r²SCAN gives GaAl2BN4 (space group P21) a volume of the unit cell (Z = 10) of 807.2 Å³.
r²SCAN gives C₄CuGaN₄ (space group #215) a cell volume V (Z = 1) of 196.2 Å³.